* Sc-Fe compound Sc2Fe (I4/mmm, No. 139): DFT-r2SCAN unit cell volume 111.6 Å³, number of atoms in the cell 6
* Ti-Ta-Co compound TiTa3Co2 (Fmm2, No. 42): DFT-r2SCAN unit cell volume 361.9 Å³, number of formula units Z 4
* Sr2IrVO6 (C2/m): DFT-r2SCAN unit cell volume 234.2 Å³, number of atoms in the cell 20, volume per atom 11.71 Å³
* Na6PBi (P-6m2, No. 187): PET-OMAD-S (machine-learned potential) unit cell volume (Z = 1) 215.3 Å³